Calculated properties

## TbNiGe₂ (space group Cmcm, No. 63)
r2SCAN results
superconducting gap Δ neglecting 4f magnetic moments: 0.10 meV
λ_L (no 4f moments): 52 nm
SC coherence length (4f electrons treated as nonmagnetic): 830 nm
electronic heat capacity coefficient renormalised by electron-phonon coupling: 5.6 mJ/(K² mol of formula units)
density of states at the Fermi level for both spins: 0.40 per eV per atom
Drude plasma energy: 4.6 eV